intermetallic SrLaMg2 (space group Fm-3m, No. 225); r2SCAN; R(450 nm) 42 %; R(550 nm) 66 %; R(633 nm) 57 %; R(650 nm) 59 %
CoCr(BO3)2 (space group R-3); HSE06; highest Cr on-site moment magnitude within atom-centered spheres 2.49 Bohr magnetons
PdCrTe4 (palladium chromium telluride) (space group C2/m, No. 12); r2SCAN+rVV10; single-crystal elastic constant C44 12.2 GPa; single-crystal elastic constant C55 12.9 GPa; single-crystal elastic constant C66 27.3 GPa; single-crystal elastic constant C15 -4.4 GPa; single-crystal elastic constant C25 -8.0 GPa; single-crystal elastic constant C35 -10.6 GPa
CaCo0.5Mg0.5Si2O6 (space group C2/c), random alloy; r2SCAN+U; volume per atom 11.1 Å^3/atom
Ba3FeN3 (barium iron nitride) (space group P63/m, No. 176), P replacing N (PN), 1 in every 12 substituted; PBEsol; lattice constant c 5.585 angstrom; mean shortest interatomic distance from the doping site 2.090 angstrom; relative change in volume per atom 4.795 %
Ba2UZnO6 (space group Fm-3m); HSE06; calculated minimum direct band gap 3.734 eV
ordered GeTe0.5Se0.25S0.25 (space group Fmm2, No. 42); r2SCAN+rVV10; ε_2 at 3 eV excluding the intraband (Drude) term 18; ε_2 at 5 eV excluding the intraband (Drude) term 5.7
Bi6FeNb3O18 (bismuth iron niobium oxide) (space group P1, No. 1); r2SCAN+U and HSE06; centre of the most intense infrared absorption band 217 cm⁻¹; integrated intensity of the strongest infrared absorption band 3102 km/mol; IR intensity summed over all modes 41583 km/mol; max. polar LO freq. 875 cm⁻¹